DFT results

At the GGA-PBE level, the Ba2PtAuAs2(11-20) surface (P-6m2, no. 187) (8.9 Å thin film) shows a specific surface energy of 0.65 J/m2.